Calculations on cinnabar (mercury sulfide) in P3221, No. 154 with r2SCAN, static, by perturbation theory yield a max. static d_eff (all polarizations parallel) of 21.82 pm/V and a powder-averaged static SHG coefficient of 15.06 pm/V.